{"compound": "AuPS₂", "space_group": "Pm, No. 6", "system": "two-dimensional (2D) nanosheet, 1 monolayer", "method": "rev-vdW-DF2", "cleavage energy [J/m2]": 0.34}
{"compound": "(100)-oriented elpasolite Cs₂NaBiF₆ surface", "space_group": "Fm-3m, No. 225", "system": "outermost layer half a layer of Cs₂F₂, subsurface NaBiF₄", "method": "DFT (r2SCAN)", "outer atoms move out from slab middle (F) [Å]": 0.04, "outer atoms move out from slab middle (Cs) [Å]": -0.13}
{"compound": "In₄GaP₄As", "space_group": "I-4m2, No. 119", "system": "at 1 GPa", "method": "hybrid DFT (HSE06)", "lowest optical phonon at the zone centre (negative if imaginary) [cm⁻¹]": 50.35}
{"compound": "In₂WO₆", "space_group": "P4₂/mnm, No. 136", "system": "hole carriers", "method": "HSE06 + SOC", "Seebeck coefficient at 600 K (doping 1e+18 per cm³) [μV/K]": 682, "Seebeck coefficient at 600 K (doping 1e+19 per cm³) [μV/K]": 484, "Seebeck coefficient at 600 K (doping 1e+20 per cm³) [μV/K]": 290, "Seebeck coefficient at 600 K (doping 1e+21 per cm³) [μV/K]": 130}
{"compound": "HfTiRh6", "space_group": "P4/mmm", "method": "DFT (r2SCAN)", "bulk modulus [GPa]": 246}
{"compound": "beta-TaON", "system": "Ni-for-Ta substitution (Ni_Ta), growth conditions giving the lowest defect formation energy", "method": "r2SCAN with HSE06 band edges", "remark": "further charges may be stable", "formation energy with Fermi level at valence band top (charge +3) [eV]": 2.50, "formation energy with Fermi level at valence band top (charge +2) [eV]": 3.48, "formation energy with Fermi level at valence band top (charge +1) [eV]": 4.84, "formation energy with Fermi level at valence band top (charge 0) [eV]": 6.56, "formation energy with Fermi level at valence band top (charge -1) [eV]": 7.96, "formation energy with Fermi level at valence band top (charge -2) [eV]": 9.47}
{"compound": "Zn₂SnSe₄", "space_group": "I-4, No. 82", "system": "at T = 600 K", "method": "r2SCAN+rVV10", "frequency below which heat is carried in 100 nm grains (50%) [cm-1]": 44, "frequency below which heat is carried in 100 nm grains (90%) [cm-1]": 79}
{"compound": "CaAs2O6", "space_group": "P-31m", "system": "V on Ca's site, in the growth that favours it most", "method": "r2SCAN with HSE06 band edges", "remark": "further charges may be stable", "formation energy with Fermi level in mid gap [eV]": 1.52}
{"compound": "NaNpH2Cl8", "space_group": "P-1", "method": "r2SCAN+rVV10", "hole mass (along b) [m_e]": 4.8, "hole mass (normal to the ab plane) [m_e]": 38}
{"compound": "Fr2AgCl4", "space_group": "P4/mmm", "method": "r2SCAN+rVV10 shifted to the HSE06 gap", "refractive index at 589 nm (across c)": 1.70, "refractive index at 589 nm (along c)": 1.60}
{"compound": "(110)-oriented Zr₃TiRh₄ surface", "space_group": "P4/mmm, No. 123", "system": "11.0 Å slab", "method": "DFT (PBEsol)", "work function [eV]": 4.09}
{"compound": "Na3MgHP2O8", "space_group": "P-1", "system": "holes", "method": "r2SCAN + SOC", "highest power factor over relaxation time (300 K) [×10¹⁰ W/(m K² s)]": 15, "highest power factor over relaxation time (600 K) [×10¹⁰ W/(m K² s)]": 26, "highest power factor over relaxation time (900 K) [×10¹⁰ W/(m K² s)]": 30}
{"compound": "BaGeTe₂", "space_group": "C2/c, No. 15", "method": "hybrid DFT (HSE06)", "calculated least direct gap [eV]": 2.20, "calculated band gap with spin-orbit coupling [eV]": 1.94, "calculated least direct gap with spin-orbit coupling [eV]": 2.14}
{"compound": "Cu₂FeAsO₆", "space_group": "P1, No. 1", "method": "r2SCAN+U", "largest spin moment within a sphere [μB]": 3.91}
{"compound": "VRh₆Sn", "space_group": "P4/mmm, No. 123", "method": "DFT (r2SCAN)", "bulk modulus [GPa]": 246}
{"compound": "CoPS", "space_group": "Pbca, No. 61", "method": "DFT (r2SCAN)", "rms displacement along one axis at 298 K (Co) [Å]": 0.051, "rms displacement along one axis at 298 K (P) [Å]": 0.057, "rms displacement along one axis at 298 K (S) [Å]": 0.057}